Calculated properties

When RbAg2VO4 [I-42m, #121] is calculated with DFT (r2SCAN), the total magnetic moment is 0.00 μB per formula unit.
We ran DFT (r2SCAN) on Fe6CoGe [P4/mmm, #123] and found that its total spin moment per formula unit is 17.77 μB.